DFT results

N substituting for O in two-layer pseudowollastonite (CaSiO3) (8f (0.11, 0.31, 0.75)) was studied in r²SCAN with HSE06 band edges (remark: further charges may be stable), where its ZPL energy for electron capture by the 0 charge state equals 4.27 eV, its structural relaxation energy after a defect of charge 0 captures an electron equals 1.34 eV, its average phonon energy for electron capture in charge state 0 equals 78 meV, its lower bound on the electron–phonon coupling strength (Huang–Rhys S) for electron capture at defect charge 0 equals 17.1 and its PL peak position for radiative electron capture by the 0 charge state equals 2.93 eV.

O vacancy in HfO2 in Pca21 (site 4a at 0.13 0.43 0.36) was studied in r²SCAN with HSE06 band edges (remark: further charges may be stable), where its zero-phonon line for hole capture in charge state +1 equals 3.59 eV, its Franck–Condon relaxation energy on hole trapping by the +1 charge state equals 1.07 eV, its average phonon energy ⟨ħω⟩ for hole trapping at a defect of charge +1 equals 49 meV, its lower bound on the HR factor for hole capture at charge +1 equals 21.8 and its luminescence band maximum for radiative capture of a hole by the defect with charge +1 equals 2.52 eV.

Within r²SCAN with HSE06 band edges, a H interstitial in Sr2MgMoO6 in I4/m, #87 (remark: further charges may be stable) is found to have a zero-phonon line for hole capture in charge state 0 of 2.83 eV, a Franck–Condon relaxation energy on hole trapping by the 0 charge state of 0.87 eV, an average phonon energy ⟨ħω⟩ for hole trapping at a defect of charge 0 of 76 meV, a lower bound on the HR factor for hole capture at charge 0 of 11.5, a classical barrier height Eb for nonradiative h⁺ capture at q = 0 of 1.10 eV and a luminescence band maximum for radiative capture of a hole by the defect with charge 0 of 1.96 eV.

S on Zn's site in Zn4SeS3 in P-43m was studied in hybrid DFT (HSE06), where its zero-phonon line for hole capture in charge state -1 equals 1.87 eV, its Franck–Condon relaxation energy on hole trapping by the -1 charge state equals 1.46 eV, its average phonon energy ⟨ħω⟩ for hole trapping at a defect of charge -1 equals 12 meV, its lower bound on the HR factor for hole capture at charge -1 equals 123.5 and its classical barrier height Eb for nonradiative h⁺ capture at q = -1 equals 0.03 eV.

An Al-site vacancy in GaAl2As3 in Cc, #9 (4a (0.5, 0.08, 0.5)) was studied in r²SCAN with HSE06 band edges (remark: further charges may be stable), where its zero-phonon line for hole capture in charge state 0 equals 1.14 eV, its Franck–Condon relaxation energy on hole trapping by the 0 charge state equals 0.40 eV, its average phonon energy ⟨ħω⟩ for hole trapping at a defect of charge 0 equals 22 meV, its lower bound on the HR factor for hole capture at charge 0 equals 18.0, its classical barrier height Eb for nonradiative h⁺ capture at q = 0 equals 0.34 eV and its luminescence band maximum for radiative capture of a hole by the defect with charge 0 equals 0.74 eV.

Within r²SCAN with HSE06 band edges, an O-site vacancy in SrLaInO4 in Pca2_1, #29 (4a (0.03, 0.46, 0.78)) (remark: further charges may be stable) is found to have a zero-phonon line for hole capture in charge state +1 of 2.46 eV, a Franck–Condon relaxation energy on hole trapping by the +1 charge state of 0.97 eV, an average phonon energy ⟨ħω⟩ for hole trapping at a defect of charge +1 of 44 meV, a lower bound on the HR factor for hole capture at charge +1 of 21.9, a classical barrier height Eb for nonradiative h⁺ capture at q = +1 of 0.57 eV and a luminescence band maximum for radiative capture of a hole by the defect with charge +1 of 1.49 eV.

Within r²SCAN+rVV10 with HSE06 band edges, Cl substituting for S in P2TeS6 in R3, #146 (crystallographic site 9b, atomic coordinates (-0.01, 0.31, 0.97)) is found to have a zero-phonon line for hole capture in charge state 0 of 1.09 eV, a Franck–Condon relaxation energy on hole trapping by the 0 charge state of 0.80 eV, an average phonon energy ⟨ħω⟩ for hole trapping at a defect of charge 0 of 23 meV, a lower bound on the HR factor for hole capture at charge 0 of 35.0 and a classical barrier height Eb for nonradiative h⁺ capture at q = 0 of 0.03 eV.

Within r²SCAN with HSE06 band edges, S vacancy in AgGaS2 in Pna21 (site 4a at 0.1 0.14 0.61) is found to have a zero-phonon line for hole capture in charge state -1 of 1.78 eV, a Franck–Condon relaxation energy on hole trapping by the -1 charge state of 0.20 eV, a luminescence band maximum for radiative capture of a hole by the defect with charge -1 of 1.58 eV and an emission FWHM at 300 K for hole capture in charge state -1 of 0.26 eV.

A La-site vacancy in H-type La2Si2O7 (lattice site 2i, frac. coords [0.24, 0.72, 0.35]) was studied in r²SCAN with HSE06 band edges (remark: further charges may be stable), where its ZPL energy for electron capture by the -2 charge state equals 4.74 eV, its average phonon energy for electron capture in charge state -2 equals 66 meV and its PL peak position for radiative electron capture by the -2 charge state equals 3.36 eV.

A Si-on-Mg antisite defect in Mg2SiO4 in Cmc2_1, #36 (4a (0, 0.36, 0.17)) was studied in r²SCAN with HSE06 band edges (remark: further charges may be stable), where its zero-phonon line for hole capture in charge state 0 equals 4.87 eV, its Franck–Condon relaxation energy on hole trapping by the 0 charge state equals 2.11 eV, its average phonon energy ⟨ħω⟩ for hole trapping at a defect of charge 0 equals 66 meV, its lower bound on the HR factor for hole capture at charge 0 equals 32.1 and its luminescence band maximum for radiative capture of a hole by the defect with charge 0 equals 2.76 eV.

Within r²SCAN with HSE06 band edges, a H interstitial in GaVO4 in C2/m, #12 is found to have a zero-phonon line for hole capture in charge state 0 of 2.65 eV, a Franck–Condon relaxation energy on hole trapping by the 0 charge state of 0.88 eV, a luminescence band maximum for radiative capture of a hole by the defect with charge 0 of 1.78 eV and an emission FWHM at 300 K for hole capture in charge state 0 of 0.62 eV.

Within r²SCAN with HSE06 band edges, Pt vacancy in Sr3MgPtO6 in R-3c is found to have a ZPL energy for electron capture by the -3 charge state of 2.64 eV, a structural relaxation energy after a defect of charge -3 captures an electron of 0.93 eV, an average phonon energy for electron capture in charge state -3 of 44 meV, a lower bound on the electron–phonon coupling strength (Huang–Rhys S) for electron capture at defect charge -3 of 21.1, a classical ΔEb for nonradiative electron capture at charge -3 of 0.78 eV and a PL peak position for radiative electron capture by the -3 charge state of 1.71 eV.

A native Mo interstitial in 3R-MoSe2 in R3m, #160 was studied in r²SCAN+rVV10 with HSE06 band edges, where its zero-phonon line for hole capture in charge state 0 equals 0.93 eV, its Franck–Condon relaxation energy on hole trapping by the 0 charge state equals 0.13 eV, its average phonon energy ⟨ħω⟩ for hole trapping at a defect of charge 0 equals 20 meV, its lower bound on the HR factor for hole capture at charge 0 equals 6.6, its classical barrier height Eb for nonradiative h⁺ capture at q = 0 equals 1.17 eV and its luminescence band maximum for radiative capture of a hole by the defect with charge 0 equals 0.79 eV.

Within r²SCAN with HSE06 band edges, C on O's site in Ag2CdO4 in I41/a is found to have a zero-phonon line for hole capture in charge state 0 of 1.73 eV, a Franck–Condon relaxation energy on hole trapping by the 0 charge state of 0.57 eV, an average phonon energy ⟨ħω⟩ for hole trapping at a defect of charge 0 of 45 meV, a classical barrier height Eb for nonradiative h⁺ capture at q = 0 of 0.59 eV, a luminescence band maximum for radiative capture of a hole by the defect with charge 0 of 1.16 eV and an emission FWHM at 300 K for hole capture in charge state 0 of 0.45 eV.

A Ga-site vacancy in Ga7AlO12 in P-1, #2 (lattice site 2i, frac. coords [0.09, 0.09, 0.7]) was studied in r²SCAN with HSE06 band edges, where its ZPL energy for electron capture by the -2 charge state equals 2.07 eV, its structural relaxation energy after a defect of charge -2 captures an electron equals 1.25 eV, its average phonon energy for electron capture in charge state -2 equals 57 meV, its lower bound on the electron–phonon coupling strength (Huang–Rhys S) for electron capture at defect charge -2 equals 22.1, its classical ΔEb for nonradiative electron capture at charge -2 equals 0.14 eV and its PL peak position for radiative electron capture by the -2 charge state equals 0.82 eV.

As on Se's site in AgScSe2 in P-3m1 was studied in r²SCAN with HSE06 band edges, where its ZPL energy for electron capture by the 0 charge state equals 1.31 eV, its structural relaxation energy after a defect of charge 0 captures an electron equals 0.15 eV, its PL peak position for radiative electron capture by the 0 charge state equals 1.16 eV and its full width at half maximum of the emission band at 300 K for electron capture at charge 0 equals 0.21 eV.

Within r²SCAN with HSE06 band edges, Sb substituting for Ge in BaCu2GeS4 in P3_121, #152 is found to have a ZPL energy for electron capture by the +1 charge state of 1.21 eV, a structural relaxation energy after a defect of charge +1 captures an electron of 0.36 eV, an average phonon energy for electron capture in charge state +1 of 38 meV, a lower bound on the electron–phonon coupling strength (Huang–Rhys S) for electron capture at defect charge +1 of 9.4, a classical ΔEb for nonradiative electron capture at charge +1 of 0.50 eV and a PL peak position for radiative electron capture by the +1 charge state of 0.85 eV.

Within r²SCAN with HSE06 band edges, interstitial N in Zn3WN4 in Pmn21 (remark: further charges may be stable) is found to have a ZPL energy for electron capture by the +1 charge state of 2.42 eV, a structural relaxation energy after a defect of charge +1 captures an electron of 0.60 eV, a PL peak position for radiative electron capture by the +1 charge state of 1.82 eV and a full width at half maximum of the emission band at 300 K for electron capture at charge +1 of 0.61 eV.

Ba vacancy in Ba2(BO3)Br in P-3m1 (site 2d at 1/3 2/3 0.07) was studied in r²SCAN with HSE06 band edges (remark: further charges may be stable), where its ZPL energy for electron capture by the -1 charge state equals 3.39 eV, its structural relaxation energy after a defect of charge -1 captures an electron equals 1.15 eV, its average phonon energy for electron capture in charge state -1 equals 71 meV, its lower bound on the electron–phonon coupling strength (Huang–Rhys S) for electron capture at defect charge -1 equals 16.1, its classical ΔEb for nonradiative electron capture at charge -1 equals 1.09 eV and its PL peak position for radiative electron capture by the -1 charge state equals 2.24 eV.

Within r²SCAN with HSE06 band edges, a S-site vacancy in Dy2OS2 in P2_1/c, #14 (crystallographic site 4e, x/a = 0.42, y/b = 0.22, z/c = 0.47) (remark: further charges may be stable) is found to have a zero-phonon line for hole capture in charge state +1 of 2.12 eV, a Franck–Condon relaxation energy on hole trapping by the +1 charge state of 0.62 eV, an average phonon energy ⟨ħω⟩ for hole trapping at a defect of charge +1 of 27 meV, a lower bound on the HR factor for hole capture at charge +1 of 22.7, a classical barrier height Eb for nonradiative h⁺ capture at q = +1 of 0.91 eV and a luminescence band maximum for radiative capture of a hole by the defect with charge +1 of 1.50 eV.

Within r²SCAN with HSE06 band edges, Fe substituting for Ca in orthorhombic Ca2Sn (4c site (0.16, 0.25, 0.57)) is found to have a zero-phonon line for hole capture in charge state -1 of 0.21 eV and a Franck–Condon relaxation energy on hole trapping by the -1 charge state of 0.07 eV.

Within r²SCAN with HSE06 band edges, N substituting for O in SrZn2(AsO4)2 in P2_1/c, #14 (crystallographic site 4e, x/a = 0.28, y/b = 0.63, z/c = 0.0) is found to have a zero-phonon line for hole capture in charge state -1 of 2.92 eV, a Franck–Condon relaxation energy on hole trapping by the -1 charge state of 1.15 eV, an average phonon energy ⟨ħω⟩ for hole trapping at a defect of charge -1 of 55 meV, a classical barrier height Eb for nonradiative h⁺ capture at q = -1 of 0.68 eV, a luminescence band maximum for radiative capture of a hole by the defect with charge -1 of 1.77 eV and an emission FWHM at 300 K for hole capture in charge state -1 of 0.67 eV.

An O-site vacancy in beta-K2CO3 (8f (0.17, 0.4, 0.69)) was studied in r²SCAN with HSE06 band edges (remark: further charges may be stable), where its ZPL energy for electron capture by the +1 charge state equals 3.51 eV, its structural relaxation energy after a defect of charge +1 captures an electron equals 1.60 eV, its average phonon energy for electron capture in charge state +1 equals 102 meV, its classical ΔEb for nonradiative electron capture at charge +1 equals 0.58 eV, its PL peak position for radiative electron capture by the +1 charge state equals 1.92 eV and its full width at half maximum of the emission band at 300 K for electron capture at charge +1 equals 0.97 eV.

Within r²SCAN+rVV10 with HSE06 band edges, Br substituting for Se in ε-GaSe (2g site at (0, 0, 0.35)) is found to have a zero-phonon line for hole capture in charge state 0 of 1.18 eV, a Franck–Condon relaxation energy on hole trapping by the 0 charge state of 0.68 eV, an average phonon energy ⟨ħω⟩ for hole trapping at a defect of charge 0 of 15 meV, a lower bound on the HR factor for hole capture at charge 0 of 45.9, a classical barrier height Eb for nonradiative h⁺ capture at q = 0 of 0.09 eV and a luminescence band maximum for radiative capture of a hole by the defect with charge 0 of 0.50 eV.

Within r²SCAN with HSE06 band edges, substitutional Co in diamond cubic Si in Fd-3m, #227 is found to have a zero-phonon line for hole capture in charge state -1 of 0.82 eV, a Franck–Condon relaxation energy on hole trapping by the -1 charge state of 0.30 eV, an average phonon energy ⟨ħω⟩ for hole trapping at a defect of charge -1 of 30 meV, a lower bound on the HR factor for hole capture at charge -1 of 10.0, a classical barrier height Eb for nonradiative h⁺ capture at q = -1 of 0.22 eV and a luminescence band maximum for radiative capture of a hole by the defect with charge -1 of 0.51 eV.

Within r²SCAN with HSE06 band edges, vanadium substituting for Zn in Ba3SrZn2W2O12 in R3m, #160 (3a (0, 0, 0.12)) (remark: further charges may be stable) is found to have a zero-phonon line for hole capture in charge state +2 of 2.71 eV, a Franck–Condon relaxation energy on hole trapping by the +2 charge state of 1.20 eV, an average phonon energy ⟨ħω⟩ for hole trapping at a defect of charge +2 of 71 meV, a lower bound on the HR factor for hole capture at charge +2 of 17.0, a classical barrier height Eb for nonradiative h⁺ capture at q = +2 of 0.47 eV and a luminescence band maximum for radiative capture of a hole by the defect with charge +2 of 1.50 eV.

Within r²SCAN with HSE06 band edges, an O-site vacancy in monoclinic LaNbO4 (8f (0.15, 0.29, 0.66)) (remark: further charges may be stable) is found to have a zero-phonon line for hole capture in charge state +1 of 3.65 eV, a Franck–Condon relaxation energy on hole trapping by the +1 charge state of 1.33 eV, an average phonon energy ⟨ħω⟩ for hole trapping at a defect of charge +1 of 46 meV, a lower bound on the HR factor for hole capture at charge +1 of 28.9, a classical barrier height Eb for nonradiative h⁺ capture at q = +1 of 1.02 eV and a luminescence band maximum for radiative capture of a hole by the defect with charge +1 of 2.32 eV.

Nb substituting for W in AgInW2O8 in P2/c, #13 was studied in r²SCAN with HSE06 band edges (remark: further charges may be stable), where its ZPL energy for electron capture by the 0 charge state equals 2.56 eV, its structural relaxation energy after a defect of charge 0 captures an electron equals 0.55 eV, its average phonon energy for electron capture in charge state 0 equals 65 meV, its lower bound on the electron–phonon coupling strength (Huang–Rhys S) for electron capture at defect charge 0 equals 8.3, its classical ΔEb for nonradiative electron capture at charge 0 equals 1.86 eV and its PL peak position for radiative electron capture by the 0 charge state equals 2.01 eV.

Within r²SCAN with HSE06 band edges, N substituting for O in delafossite CuScO2 in R-3m, #166 (remark: further charges may be stable) is found to have a ZPL energy for electron capture by the 0 charge state of 2.86 eV, a structural relaxation energy after a defect of charge 0 captures an electron of 0.47 eV, an average phonon energy for electron capture in charge state 0 of 67 meV, a lower bound on the electron–phonon coupling strength (Huang–Rhys S) for electron capture at defect charge 0 of 7.1, a classical ΔEb for nonradiative electron capture at charge 0 of 3.02 eV and a PL peak position for radiative electron capture by the 0 charge state of 2.38 eV.

Within r²SCAN+rVV10 with HSE06 band edges, F substituting for S in SiSeS in P2_1/c, #14 is found to have a ZPL energy for electron capture by the +1 charge state of 2.15 eV, a structural relaxation energy after a defect of charge +1 captures an electron of 1.36 eV, an average phonon energy for electron capture in charge state +1 of 14 meV, a lower bound on the electron–phonon coupling strength (Huang–Rhys S) for electron capture at defect charge +1 of 96.8, a classical ΔEb for nonradiative electron capture at charge +1 of 0.11 eV and a PL peak position for radiative electron capture by the +1 charge state of 0.79 eV.

Within r²SCAN with HSE06 band edges, Se on P's site in Ag2P3 in C2/m (site 8j at 0.17 0.38 0.68) is found to have a zero-phonon line for hole capture in charge state 0 of 0.81 eV, a Franck–Condon relaxation energy on hole trapping by the 0 charge state of 0.25 eV, an average phonon energy ⟨ħω⟩ for hole trapping at a defect of charge 0 of 23 meV, a classical barrier height Eb for nonradiative h⁺ capture at q = 0 of 0.30 eV, a luminescence band maximum for radiative capture of a hole by the defect with charge 0 of 0.55 eV and an emission FWHM at 300 K for hole capture in charge state 0 of 0.28 eV.

Cr substituting for Li in ferroelectric LiNbO3 was studied in hybrid DFT (HSE06) (remark: further charges may be stable), where its ZPL energy for electron capture by the +3 charge state equals 3.58 eV, its structural relaxation energy after a defect of charge +3 captures an electron equals 1.16 eV, its average phonon energy for electron capture in charge state +3 equals 80 meV, its lower bound on the electron–phonon coupling strength (Huang–Rhys S) for electron capture at defect charge +3 equals 14.5, its classical ΔEb for nonradiative electron capture at charge +3 equals 1.26 eV and its PL peak position for radiative electron capture by the +3 charge state equals 2.42 eV.